Computed values

| crystal | symmetry | method | remark | result |
|---|---|---|---|---|
| Zr-Co-Ni compound Zr$_4$Co$_3$Ni | Pmm2 | DFT-r2SCAN | - | elastic stiffness constant C$_{44}$ 59.5 GPa; elastic stiffness constant C$_{55}$ 4.9 GPa; elastic stiffness constant C$_{66}$ 69.5 GPa |
| Ba-Ag-Ga-Sn compound Ba$_2$Ag$_3$Ga$_4$Sn | P-4m2 | DFT-r2SCAN | - | width of the energy range where the principal components of Re ε differ in sign 0.00 eV; absorptive part ε$_2$ of the interband dielectric function averaged from 800 to 2500 nm 39 |
| tetragonal YMn2Al2C | P4/mmm, tetragonal | DFT-r2SCAN | metallic, and in good metals electrons carry most of the heat | Pugh's ductility index (B/G) 1.37; compressional wave velocity 6.51 km s⁻¹; shear-wave speed c$_s$ 3.96 km s⁻¹; v$_m$ 4.38 km s⁻¹; Debye temperature θ$_D$ 526 K; κ$_{ph}$,min 1.3 W m-1 K-1 |
| potassium samarium selenide KSmSe$_2$ | R-3m | DFT-HSE06 | - | largest local magnetic moment (spin contribution) 5.228 Bohr magnetons |